Ba2ZnBi2 in No. 72 by r2SCAN+rVV10 shifted to the HSE06 gap => calculated excess of the optical onset over the energy gap 0.39 eV, absorption threshold for vertical transitions at α = 10 μm⁻¹ 1.60 eV, direct optical absorption coefficient α at λ = 589 nm 31 per μm, photovoltaic efficiency limit of a 0.5 μm film from direct optical transitions 12.8 %